Formula  Space group  System  Method  ⟨δ⟩ relative to Ru metal [mm/s]
Ru3Si  P4/mmm  99Ru Mössbauer spectrum  DFT-r2SCAN  -0.18